Simulation summary

## Ca3Sr (P63/mmc)
PET-MAD-S 1.6 (machine-learned potential) results
volume of the unit cell: 372.3 Å³
number of formula units Z: 2

## cubic TaNb6Zn (Pm-3, #200)
DFT-PBEsol results
volume of the unit cell (8 atoms): 138.4 Å³

## cubic Ge3As4 (Fd-3m, #227)
SevenNet-0 (machine-learned potential) results
volume of the unit cell: 1289 Å³
number of atoms in the cell: 56
volume per atom: 23.01 Å³

## tetragonal NiCu2Zn3 (P4/mmm, #123)
PET-OMat-S (machine-learned potential) results
volume of the unit cell (6 atoms): 75.87 Å³

## Zr4RhFe (I422)
DFT-PBEsol results
volume of the unit cell: 225.0 Å³
number of atoms in the cell: 12

## B2 ScPt (Pm-3m)
HSEsol results
volume of the unit cell (2 atoms): 34.62 Å³

## PbZnS2 (R-3m)
LAK results
volume of the unit cell (hexagonal axes): 264.0 Å³
number of atoms in the cell: 12

## tetragonal SrCu2Se4 (I4_1/a, #88)
optPBE-vdW results
volume of the unit cell (Z = 4): 708.7 Å³

## monoclinic La4ScS7 (Cm, #8)
r2SCAN+rVV10 results
volume of the unit cell: 596.4 Å³
number of formula units Z: 2

## trigonal KTaO2F (P3_121, #152)
DFT-r2SCAN results
volume of the unit cell: 202.3 Å³
number of formula units Z: 3

## LiCaBi (Pnma)
DFT-r2SCAN results
volume of the unit cell: 312.0 Å³
number of formula units Z: 4
volume per atom: 26.00 Å³

## hexagonal Be2LaN2Cl (P-6m2, #187)
DFT-PBE results
volume of the unit cell: 77.61 Å³
number of formula units Z: 1